- rhombohedral La2CaSi2S2 (R-3m): phonons alone in r²SCAN, at 300 K electron mean free path λ at 300 K (r2SCAN, with any SOC correction) 8.9 nm, phonon-limited electrical resistivity at 300 K (r2SCAN, including any spin-orbit correction) 36.82 μΩ·cm
- orthorhombic NaW2O9As (P212121), V_{O} defect, under growth conditions most conducive to the defect, on the 4a site at (0.1, 0.75, 0.2): r²SCAN with HSE06 band edges (remark: further charges may be stable) charge-state +2 formation energy (E_F at the VB maximum) -3.58 eV, charge-state 0 formation energy (E_F at the VB maximum) 1.17 eV
- orthorhombic InPO4 (C2221): r²SCAN shifted to the HSE06 gap refractive index extrapolated to infinite wavelength 1.68, electronic part of the relative permittivity (ε_el) 2.82, index of refraction at 589 nm 1.70, long-wavelength refractive-index anisotropy 0.053, birefringence at 589 nm 0.055, Abbe coefficient 52; vs experimental value: InPO4 (orthorhombic, Cmcm): refractive index 1.608 (least principal value)
- monoclinic V2NiS4 (C2/m): r2SCAN μ_0M 0.21 T, spin polarisation at the Fermi level 100 %
- TlNdTe2 (R-3m): r²SCAN+rVV10 shortest Nd–Te bond length 3.18 Å, shortest Tl–Te bond length 3.44 Å
- rhombohedral Ga2RaAs2O7 (R32): r2SCAN m_n* parallel to the (001) plane 1.8 m₀, effective mass of electrons along the crystallographic c axis 4.7 m₀
- rhombohedral Ge2TeSe (R3m), at T = 300 K: r²SCAN+rVV10 upper cut-off frequency enclosing 50% of the integrated spectral thermal conductivity κ(ω) 49 1/cm, upper cut-off frequency enclosing 90% of the integrated spectral thermal conductivity κ(ω) 86 1/cm
- monoclinic SnLa4As2Se (P2/m): r²SCAN+rVV10 centre of gravity of the occupied Sn 5p states with respect to the Fermi energy -0.92 eV, 4s orbital population per As atom (occupied states) 1.5, centre of gravity of the occupied As 4s states with respect to the Fermi energy -10.08 eV, 4p orbital population per As atom (occupied states) 3.8, centre of gravity of the occupied As 4p states with respect to the Fermi energy -2.13 eV, 4p orbital population per Se atom (occupied states) 4.6
- orthorhombic ZnCu3La2 (Fmmm): r2SCAN volume-specific absorption cross-section σ_abs/V of a small sphere in H₂O (400–700 nm) 29 μm²/μm³, volume-specific absorption cross-section σ_abs/V of a small sphere in H₂O (700–1350 nm) 2.8 μm²/μm³
- hexagonal IrMg2Ge (P63/mmc): r2SCAN ε′(633 nm) 1.5, imaginary part of the relative permittivity at 633 nm 14
- rhombohedral AlN (R3m): r2SCAN average LO phonon energy 113 meV
- cubic CuTlFr2F6 (Fm-3m): r2SCAN E_f -2.34 eV atom⁻¹